[G0W0 from HSE06 with spin-orbit coupling] trigonal Ge₂Sb₂Te₅: E_inv (G0W0, negative for inverted bands) = 0.14 eV, energy margin of the class assignment at the G0W0 level = 0.14 eV